First-principles data

Formula	Symmetry	Functional	Remark	Result
InLi$_{3}$	#139	HSE12s	-	cell volume 148.0 Å³; number of atoms in the cell 8
InO$_{3}$Pa	#160	r2SCAN+rVV10	-	cell volume (hexagonal axes, 15 atoms) 245.9 Å³
RuPt3	I4/mmm	r2SCAN+D3(BJ)-ATM	-	cell volume 117.8 Å³; number of atoms in the cell 8
B11 AuTi	#129	CHGNet 0.3.0 (machine-learned potential)	doubtful: it relaxed to a cell whose proportions differ from the given one's by over 8%	cell volume 69.20 Å³; number of formula units Z 2
Hf$_{2}$S$_{3}$Se	#164	HSE06+D3	-	cell volume 282.3 Å³; number of atoms in the cell 12
Mg2SSe	P63mc	SevenNet-l3i5 (machine-learned potential)	-	cell volume 199.9 Å³; number of formula units Z 2; volume per atom 24.99 Å³
Pt2PdGe	Fmmm	HSE06	-	cell volume 478.8 Å³; number of atoms in the cell 32
TiMnPt	Pnma	r2SCAN	-	cell volume 183.4 Å³; number of formula units Z 4
GeO$_{8}$Si$_{2}$Sn	#71	MACE-MPA-0 (machine-learned potential)	-	cell volume (24 atoms) 229.5 Å³; volume per atom 9.564 Å³
AuO$_{4}$V	#85	r2SCAN	-	cell volume (12 atoms) 189.1 Å³
Ni$_{2}$ScSi$_{2}$	#139	PBEsol	-	cell volume 135.6 Å³; number of formula units Z 2; volume per atom 13.56 Å³
AlV$_{2}$	#63	BLYP	-	cell volume 174.9 Å³; number of formula units Z 4
MnPbPd$_{2}$	#225	LAK	-	cell volume 300.8 Å³; number of formula units Z 4
Co$_{2}$O$_{15}$P$_{5}$	#13	r2SCAN+U	-	cell volume 531.5 Å³; number of formula units Z 2
HfLuMg$_{6}$	#187	PBEsol	-	cell volume 178.5 Å³; number of atoms in the cell 8; volume per atom 22.31 Å³
AlAs$_{5}$B$_{2}$Ga$_{2}$	#8	MACE-MPA-0 (machine-learned potential)	-	cell volume 388.5 Å³; number of atoms in the cell 20
CuNiRh$_{2}$	#8	PET-OMat-S (machine-learned potential)	-	cell volume 102.7 Å³; number of formula units Z 2
As$_{4}$In$_{5}$Sb	#44	LDA	-	cell volume 573.0 Å³; number of formula units Z 2; volume per atom 28.65 Å³
Se$_{4}$VZr	#7	PBEsol	-	cell volume (Z = 2) 254.5 Å³
AsFSrZn	#129	r2SCAN	-	cell volume 153.3 Å³; number of atoms in the cell 8; volume per atom 19.16 Å³
FeMn$_{2}$Ni	#99	r2SCAN	-	cell volume 50.96 Å³; number of formula units Z 1
PtSe$_{4}$Zr	#164	rev-vdW-DF2	-	cell volume (12 atoms) 275.3 Å³; volume per atom 22.94 Å³
YFeC2	Amm2	SOGGA11	-	cell volume 99.01 Å³; number of atoms in the cell 8
Cu3TaSe3Te	R3m	optB88-vdW	-	cell volume (hexagonal axes) 582.9 Å³; number of formula units Z 3; volume per atom 24.29 Å³